Computed values

1. VP (I41md): DFT (r2SCAN) unit cell volume 105.4 Å³, number of atoms in the cell 8
2. Ga1 Hf4 Pb1 (#97): MACE-MPA-0 (machine-learned potential) unit cell volume (Z = 2) 256.4 Å³
3. C1 Ge5 Sn2 (#156): GFN1-xTB (tight binding) unit cell volume (Z = 1) 179.3 Å³
4. CaTiIrGa (F-43m): DFT-PBEsol unit cell volume 259.5 Å³, number of formula units Z 4, volume per atom 16.22 Å³
5. Ag1 W3 (#10): DFT-PBE unit cell volume 65.77 Å³, number of atoms in the cell 4, volume per atom 16.44 Å³
6. Al2 Fe5 Ga1 (#131): PET-OMat-S (machine-learned potential) unit cell volume (16 atoms) 188.4 Å³
7. hexagonal zinc telluride (#186): DFT-PBEsol unit cell volume 114.2 Å³, number of formula units Z 2
8. PbSnZnSe3 (P3m1): DFT-PBEsol unit cell volume 145.0 Å³, number of atoms in the cell 6
9. CaPd2 (P63/mmc): DFT (r2SCAN) unit cell volume (Z = 4) 225.8 Å³
10. molybdenum monoarsenide (#187): DFT (r2SCAN) unit cell volume (2 atoms) 32.34 Å³
11. MgTaNbO6 (P-421m): SevenNet-l3i5+D3(BJ) (machine-learned potential) unit cell volume 209.2 Å³, number of formula units Z 2, volume per atom 11.62 Å³
12. Ni7GeSi6 (P4/mmm): DFT-PBEsol unit cell volume (Z = 1) 159.3 Å³, volume per atom 11.38 Å³
13. N1 Pt1 Ti3 (#167): DFT (r2SCAN) unit cell volume (hexagonal axes, Z = 6) 408.6 Å³
14. Cu1 Na4 O6 Po1 (#15): DFT (r2SCAN) unit cell volume (Z = 4) 592.8 Å³
15. Zr4Ta2C5 (C2/m): DFT (r2SCAN) unit cell volume (Z = 2) 296.0 Å³
16. As1 O5 Ta1 (#29): DFT (r2SCAN) unit cell volume 843.9 Å³, number of atoms in the cell 56